At the r2SCAN meta-GGA level, NaGa3O2F6 (P-3m1) shows a mean Bader atomic volume of sodium of 8.2 Å^3, a mean Bader atomic volume of gallium of 7.0 Å^3, a mean Bader atomic volume of oxygen of 15.8 Å^3 and a mean Bader atomic volume of fluorine of 14.8 Å^3.
At the r2SCAN meta-GGA level, La3Zn3Al (C2/m) shows a 5d-projected local density of states at the Fermi level per eV per lanthanum atom of 0.95, a 4f-projected local density of states at the Fermi level per eV per lanthanum atom of 0.098, a 3d-projected local density of states at the Fermi level per eV per zinc atom of 0.011 and a 3p-projected local density of states at the Fermi level per eV per aluminum atom of 0.33.
At the r2SCAN meta-GGA level, NaMg4Pd5 (P4/mmm) shows an absorption cross section per unit volume of a small sphere in water from 400 to 700 nm of 28 μm²/μm³ and an absorption cross section per unit volume of a small sphere in water from 700 to 1350 nm of 4.4 μm²/μm³.
According to r2SCAN+rVV10, LiTlY2Cl8 (P2/m) has an electric field gradient V_zz at Y of -6.88 ×10²¹ V/m² and an electric field gradient asymmetry η at the yttrium nucleus of 0.93.
At the r2SCAN meta-GGA level, Nb6Mo5Ga (Immm) shows a plasma frequency ω_p of 4.33 eV, an RMS Fermi velocity of 4.62 ×10⁵ m/s, an interconnect figure of merit ρλ of 13.0 ×10⁻¹⁶ Ω m², a plasma frequency along the direction where it is lowest of 4.08 eV, a maximum plasma frequency of 4.51 eV and an electrical resistivity times electron mean free path (ρ·λ) for transport along the best axis of 11.4 ×10⁻¹⁶ Ω m².
According to r2SCAN meta-GGA, NbCoNiRh (Pmmm) has a plasma frequency ω_p of 3.74 eV, an RMS Fermi velocity of 4.74 ×10⁵ m/s, an interconnect figure of merit ρλ of 18.6 ×10⁻¹⁶ Ω m², a plasma frequency along the direction where it is lowest of 3.38 eV, a maximum plasma frequency of 3.97 eV and an electrical resistivity times electron mean free path (ρ·λ) for transport along the best axis of 17.0 ×10⁻¹⁶ Ω m².
According to G0W0+BSE, AuNCO (Cmcm) has a binding energy E_b of the lowest-energy direct exciton of 0.813 eV.
At the r2SCAN meta-GGA level, La2MgZn3In4 (P-4m2) shows an unsigned quadrupole coupling constant (QCC) of Mg of 4.92 MHz and a highest NQR transition frequency for Mg of 1.48 MHz.
At the r2SCAN meta-GGA level, Zr2TiN3 (I4/mmm) shows a real part of the dielectric constant at a wavelength of 633 nm of -12 and an imaginary permittivity ε″ at 633 nm of 3.5.
According to r2SCAN+U, Ag3Mn(PO4)2 (P-1) has a bandgap pressure coefficient α_P of 7.9 meV/GPa, a computed V(dE_g/dV) of -0.73 eV, a computed V(∂E_g^dir/∂V) of -0.70 eV, a logarithmic volume derivative of the magnetic moment of 0.16 and a B of 92.6 GPa.
According to HISS, TiCuAl6 (Cmmm) has a density of states N(E) averaged over approximately E_F ± 0.4 eV of 0.229 states/eV per atom.
At the HSE06+D3(BJ) level, C10H10Cl4N2Pt (C2/m) (under an applied pressure of 1 GPa) shows a computed band-gap energy of 2.06 eV.
At the r2SCAN+U+rVV10 level, K3CaMn2Cl9 (P-3m1) shows a magnetic moment per atom of 0.00 μB/atom.
At the HSE06 hybrid DFT level, Zn3SSe2 (Immm) shows a density of states N(E) averaged over approximately E_F ± 0.2 eV of 0.052 states/eV per atom.
At the r2SCAN+D4+SOC level, Fr8Hg2As3P (Pm) (remark: doubtful: it includes the strain energy of another functional's geometry) shows a ΔE_f of -0.51 eV/atom.
According to r2SCAN+rVV10 and r2SCAN, chromyl fluoride (P21/c) has a conduction-band Fröhlich electron–phonon coupling constant of 7.23, a dimensionless Fröhlich hole–phonon coupling constant of 11.2 and an average ħω_LO of 41 meV.
At the r2SCAN meta-GGA level, Ca3Pb2Si3O11(11-20) surface (P3) (remark: may be polar) shows a surface energy of 0.95 J m-2.
According to N12, a sheet of 12H-CdI2 (P-3m1) (3 layers) has a surface EA of 3.72 eV.
According to r2SCAN meta-GGA, Pb2SeTe (P-6m2) has a cell volume per atom of 39.6 Å³/atom.
At the r2SCAN+U level, AcPaMo2O8 (I-4) shows an electron occupation of the 6d subshell per actinium atom of 1.1, an occupied Ac 6d band center relative to the valence band maximum of -4.57 eV, an electron occupation of the 5f subshell per actinium atom of 0.5, an occupied Ac 5f band center relative to the valence band maximum of -3.83 eV, an electron occupation of the 6d subshell per protactinium atom of 1.5 and an occupied Pa 6d band center relative to the valence band maximum of -5.13 eV.
According to DFT (PBEsol), LaZr2Sn(001) surface (Cmcm) (4.4-Å-thick slab) has an average nearest-neighbor distance of 3.011 Å, a film thickness t from the outermost nuclear positions of 2.092 Å and a shortest interatomic distance of 2.899 Å.
According to PBEsol+DMFT at 600 K with a fixed double counting, Mn3Pd (P63/mmc) (double counting: fixed, kelvin: 600) has a share of the density of states projected onto magnetic ions at the poorer gap edge in dynamical mean-field theory (0 if there is no gap or a wide band sets it) of 0.00 % and an average long-lived magnetic moment of the Mn atoms from DMFT of 3.70 Bohr magnetons.
At the r2SCAN+U level, GdCrTeO6 (P-31c) shows a u_rms of O along c at 298 K of 0.081 Å and an rms displacement of O perpendicular to c at 298 K of 0.076 Å.
According to r2SCAN+rVV10 shifted to the HSE06 gap, K2NaLiTe2 (Ibam) has a refractive index along the a axis at 589 nm of 2.19, a real part of the refractive index for E ∥ b at 589 nm of 2.21 and a c-axis refractive index at 589 nm of 2.19.
According to HSE06 hybrid DFT, SbAsO4 (I41/a) has a ρ of 5.968 g cm⁻³, an average nearest-neighbor distance of 1.808 Å, a unit cell dimension a of 5.025 Å, a cell parameter along the c axis of 11.49 Å and a mean Sb–neighbor distance (8 nearest neighbors) of 2.411 Å.
According to r2SCAN+rVV10, Ba2ScAlTe5 (Cmc21) has an electron occupation of the 5p subshell per barium atom of 6.0, an occupied Ba 5p band center relative to the valence band maximum of -12.98 eV, an electron occupation of the 3d subshell per scandium atom of 1.6, an occupied Sc 3d band center relative to the valence band maximum of -1.85 eV, an electron occupation of the 3p subshell per aluminum atom of 1.9 and an electron occupation of the 5s subshell per tellurium atom of 1.8.
At the r2SCAN meta-GGA level, Sr2Rh4InGe3 (P-4m2) shows a plasma frequency ω_p of 3.75 eV, an RMS Fermi velocity of 4.71 ×10⁵ m/s, an interconnect figure of merit ρλ of 17.6 ×10⁻¹⁶ Ω m², a plasma frequency along the direction where it is lowest of 2.99 eV, a maximum plasma frequency of 4.08 eV and an electrical resistivity times electron mean free path (ρ·λ) for transport along the best axis of 14.4 ×10⁻¹⁶ Ω m².
At the r2SCAN meta-GGA level, ScTe4 (P4/mcc) shows an intrinsic resistivity at 300 K of 84.0 uOhm cm.
According to r2SCAN meta-GGA, glassy Si34.5Zr3O37.5N25 (remark: a learned potential made the glass) has a static dielectric constant ε_0 of 6.58.
According to r2SCAN meta-GGA, Ca2Au3Zn4Ge (P-4m2) has an ε_2^inter(3 eV) of 6.1 and an ε_2^inter(5 eV) of 5.5.
According to HSE06 hybrid DFT, C16H20Cl2CuN8O6 (P-1) has a computed E_g (direct) of 3.48 eV.
At the r2SCAN with HSE06 band edges level, F-terminated diamond(110) with a V3Pt overlayer (remark: this method failed its lab check) shows an n-SBH of 0.53 eV and a p-SBH of 4.77 eV.